Simulation summary

- TaMnCoIr in Pmmm, orthorhombic: DFT (r2SCAN) iridium 5d occupation number per atom 8.0, barycentre of the filled part of the Ir 5d band referenced to the Fermi energy -4.12 eV
- Cs2Rb3ReO6 in C2/m, monoclinic: DFT (r2SCAN) cesium 5p occupation number per atom 5.9, Cs 5p-band center vs. VBM (occupied states) -7.92 eV, rubidium 4p occupation number per atom 6.0, Rb 4p-band center vs. VBM (occupied states) -10.10 eV, rhenium 5d occupation number per atom 3.9, Re 5d-band center vs. VBM (occupied states) -4.13 eV
- Fe5O7F3 in Pmn21: r²SCAN+U iron 3d occupation number per atom 5.6, Fe 3d-band center vs. VBM (occupied states) -5.69 eV, oxygen 2p occupation number per atom 5.0, O 2p-band center vs. VBM (occupied states) -2.76 eV, fluorine 2p occupation number per atom 5.7, F 2p-band center vs. VBM (occupied states) -4.46 eV
- La2Ni5Al5 in Pm: DFT (r2SCAN) aluminum 3p occupation number per atom 2.3, barycentre of the filled part of the Al 3p band referenced to the Fermi energy -3.25 eV
- C20H12CuN2O4 in P21/c: r²SCAN+rVV10 nitrogen 2p occupation number per atom 3.6, N 2p-band center vs. VBM (occupied states) -5.39 eV, hydrogen 1s occupation number per atom 0.7, H 1s-band center vs. VBM (occupied states) -6.35 eV, copper 3d occupation number per atom 9.3, Cu 3d-band center vs. VBM (occupied states) -2.22 eV
- In2(SO4)3·5H2O in P-1, triclinic: r²SCAN+rVV10 indium 5s occupation number per atom 0.5, In 5s-band center vs. VBM (occupied states) -6.78 eV, indium 5p occupation number per atom 0.8, In 5p-band center vs. VBM (occupied states) -5.04 eV, hydrogen 1s occupation number per atom 0.4, H 1s-band center vs. VBM (occupied states) -6.85 eV
- C16H28N2O10PtS4 in P-1, triclinic: r²SCAN+rVV10 nitrogen 2p occupation number per atom 3.3, N 2p-band center vs. VBM (occupied states) -7.67 eV, hydrogen 1s occupation number per atom 0.6, H 1s-band center vs. VBM (occupied states) -6.16 eV, platinum 5d occupation number per atom 8.7, Pt 5d-band center vs. VBM (occupied states) -2.13 eV
- Tl4Ba3O9 in R3: DFT (r2SCAN) oxygen 2p occupation number per atom 5.1, O 2p-band center vs. VBM (occupied states) -1.70 eV
- PbTiO3 in C2/c, monoclinic: DFT (r2SCAN) oxygen 2p occupation number per atom 4.9, O 2p-band center vs. VBM (occupied states) -2.35 eV
- Na2Ag2ThS4 in C2/m, monoclinic: DFT (r2SCAN) silver 4d occupation number per atom 9.8, Ag 4d-band center vs. VBM (occupied states) -3.49 eV, thorium 6d occupation number per atom 2.3, thorium 5f occupation number per atom 0.7, Th 5f-band center vs. VBM (occupied states) -1.47 eV, sulfur 3p occupation number per atom 4.8
- Ca2Sc2Bi2P in I4/mmm, tetragonal: r²SCAN+rVV10 phosphorus 3p occupation number per atom 4.3, barycentre of the filled part of the P 3p band referenced to the Fermi energy -3.99 eV
- Ni7ZnSb2As2 in I4/mmm, tetragonal: DFT (r2SCAN) antimony 5p occupation number per atom 3.3, barycentre of the filled part of the Sb 5p band referenced to the Fermi energy -3.73 eV, arsenic 4s occupation number per atom 1.7, barycentre of the filled part of the As 4s band referenced to the Fermi energy -11.38 eV, arsenic 4p occupation number per atom 3.7, barycentre of the filled part of the As 4p band referenced to the Fermi energy -3.72 eV
- LaIr6Ge3Si in P-6m2: DFT (r2SCAN) germanium 4s occupation number per atom 1.3, barycentre of the filled part of the Ge 4s band referenced to the Fermi energy -9.74 eV, germanium 4p occupation number per atom 2.8, barycentre of the filled part of the Ge 4p band referenced to the Fermi energy -4.57 eV, silicon 3p occupation number per atom 2.7, barycentre of the filled part of the Si 3p band referenced to the Fermi energy -5.66 eV
- GaBi in P21/m, monoclinic: r²SCAN+rVV10 gallium 4s occupation number per atom 1.3, barycentre of the filled part of the Ga 4s band referenced to the Fermi energy -5.49 eV, gallium 4p occupation number per atom 1.8, bismuth 6s occupation number per atom 1.8, barycentre of the filled part of the Bi 6s band referenced to the Fermi energy -10.78 eV, bismuth 6p occupation number per atom 3.0
- Cs2WI2Cl4 in I4/mmm: r²SCAN+U+rVV10 cesium 5p occupation number per atom 6.0, Cs 5p-band center vs. VBM (occupied states) -7.15 eV, tungsten 5d occupation number per atom 4.3, iodine 5p occupation number per atom 5.4, I 5p-band center vs. VBM (occupied states) -1.05 eV, chlorine 3p occupation number per atom 5.5
- Hf3Nb2B6 in Cmmm: DFT (r2SCAN) hafnium 5d occupation number per atom 3.0, barycentre of the filled part of the Hf 5d band referenced to the Fermi energy -2.85 eV, niobium 4d occupation number per atom 4.1, barycentre of the filled part of the Nb 4d band referenced to the Fermi energy -2.46 eV, boron 2p occupation number per atom 2.5, barycentre of the filled part of the B 2p band referenced to the Fermi energy -4.00 eV
- Sr2Pd4Ga3Sb in P-4m2, tetragonal: DFT (r2SCAN) antimony 5s occupation number per atom 1.6, barycentre of the filled part of the Sb 5s band referenced to the Fermi energy -9.78 eV, antimony 5p occupation number per atom 3.6, barycentre of the filled part of the Sb 5p band referenced to the Fermi energy -3.39 eV
- La2Pd4Ga3Bi in P-4m2, tetragonal: DFT (r2SCAN) gallium 4s occupation number per atom 1.2, barycentre of the filled part of the Ga 4s band referenced to the Fermi energy -6.49 eV, gallium 4p occupation number per atom 2.1, barycentre of the filled part of the Ga 4p band referenced to the Fermi energy -2.70 eV, bismuth 6s occupation number per atom 1.6, barycentre of the filled part of the Bi 6s band referenced to the Fermi energy -11.45 eV
- La4AuGeO in Cmcm, orthorhombic: DFT (r2SCAN) lanthanum 5d occupation number per atom 2.0, barycentre of the filled part of the La 5d band referenced to the Fermi energy -2.04 eV, lanthanum 4f occupation number per atom 0.2, barycentre of the filled part of the La 4f band referenced to the Fermi energy -2.42 eV, gold 5d occupation number per atom 9.5, barycentre of the filled part of the Au 5d band referenced to the Fermi energy -4.90 eV
- K2CePa2Se6 in C2/m, monoclinic: r²SCAN+rVV10 potassium 3p occupation number per atom 6.0, barycentre of the filled part of the K 3p band referenced to the Fermi energy -15.27 eV, cerium 5d occupation number per atom 1.7, cerium 4f occupation number per atom 1.2, barycentre of the filled part of the Ce 4f band referenced to the Fermi energy -0.88 eV, protactinium 6d occupation number per atom 2.3
- Sr5LaIn6 in Cmmm, orthorhombic: DFT (r2SCAN) indium 5p occupation number per atom 2.5, barycentre of the filled part of the In 5p band referenced to the Fermi energy -1.27 eV
- Sr2Ca3LaTe6 in C2/m, monoclinic: r²SCAN+rVV10 lanthanum 5d occupation number per atom 2.1, lanthanum 4f occupation number per atom 0.2, barycentre of the filled part of the La 4f band referenced to the Fermi energy -2.92 eV, tellurium 5s occupation number per atom 1.8, barycentre of the filled part of the Te 5s band referenced to the Fermi energy -12.12 eV, tellurium 5p occupation number per atom 5.2
- Zn2VO4 in P4122, tetragonal: r²SCAN+U zinc 3d occupation number per atom 9.9, Zn 3d-band center vs. VBM (occupied states) -5.35 eV, vanadium 3d occupation number per atom 2.9, V 3d-band center vs. VBM (occupied states) -3.58 eV, oxygen 2p occupation number per atom 5.2, O 2p-band center vs. VBM (occupied states) -3.91 eV
- CrFe2Pt8 in C2/m, monoclinic: DFT (r2SCAN) chromium 3d occupation number per atom 4.8, barycentre of the filled part of the Cr 3d band referenced to the Fermi energy -2.18 eV, iron 3d occupation number per atom 6.4, barycentre of the filled part of the Fe 3d band referenced to the Fermi energy -3.92 eV, platinum 5d occupation number per atom 9.0, barycentre of the filled part of the Pt 5d band referenced to the Fermi energy -3.61 eV